formula & symmetry & functional & mean interatomic distance between sulfur and its 4 nearest neighbouring atoms [angstrom] \\
\hline
SrAg2TeS & Cmcm & hybrid DFT (HSE06) & 2.677 \\